DFT results

AgAl<sub>3</sub> (P6<sub>3</sub>/mmc) / PBEsol / unit-cell volume 142.6 Å³ / number of atoms in the cell 8
K2PdAs2 (Cmcm) / r2SCAN+rVV10 / unit-cell volume 548.4 Å³ / number of formula units Z 4
CaCu<sub>4</sub>O<sub>6</sub> (P-1) / r2SCAN+U+rVV10 / unit-cell volume (Z = 2) 260.3 Å³ / volume per atom 11.83 Å³
Sn2PbSSeTe (I4mm) / revTPSS / unit-cell volume (Z = 2) 340.1 Å³
InGa<sub>3</sub>As<sub>3</sub>Bi (Amm2) / PET-MAD-S 1.6 (machine-learned potential) / unit-cell volume (16 atoms) 421.9 Å³
MnSn (C2/m) / MACE-MPA-0 (machine-learned potential) / unit-cell volume (Z = 8) 298.7 Å³
Rb<sub>2</sub>PdF<sub>3</sub>Br (Amm2) / r²SCAN / unit-cell volume (Z = 2) 316.0 Å³
Be (P6<sub>3</sub>/mmc) / PBE / unit-cell volume (2 atoms) 16.01 Å³